defect chalcopyrite CdGa2Te4 (I-4) / DFT-PBEsol / conventional cell volume (14 atoms): 439.3 Å³ / volume per atom: 31.38 Å³
Zr(HPO4)F2 (C2/m) / r2SCAN+rVV10 / conventional cell volume (Z = 4): 483.1 Å³ / volume per atom: 13.42 Å³
cubic VFeF6 (Fm-3m) / DFT-PBEsol (remark: not the ground state) / conventional cell volume: 455.9 Å³ / number of atoms in the cell: 32
trigonal GeSi3C3Sn (P3m1) / DFT-r2SCAN / conventional cell volume (Z = 1): 112.7 Å³
Cu2BN (P-3m1) / DFT-r2SCAN / conventional cell volume (16 atoms): 171.4 Å³ / volume per atom: 10.71 Å³
monoclinic Nb9O25P (C2) / DFT-r2SCAN / conventional cell volume (70 atoms): 939.4 Å³ / volume per atom: 13.42 Å³
α-cristobalite SiO2 (P41212) / DFT-PBE / conventional cell volume (Z = 4): 184.4 Å³ / volume per atom: 15.36 Å³
tetragonal BeCs3IBr4 (I4/mcm) / r2SCAN+rVV10 / conventional cell volume (Z = 4): 1385 Å³ / volume per atom: 38.46 Å³
La2Mo2Te5 (P4/mmm) / r2SCAN+rVV10 / conventional cell volume (18 atoms): 540.7 Å³
rhombohedral AlGaS3 (R3c) / DFT (LDA) / conventional cell volume (hexagonal axes): 514.4 Å³ / number of atoms in the cell: 30
tetragonal CaCs2Cl4 (I4/mmm) / DFT-r2SCAN / conventional cell volume (14 atoms): 500.5 Å³
BiSbSe2I2 (P21/m) / PBE+D3(BJ) / conventional cell volume: 376.8 Å³ / number of formula units Z: 2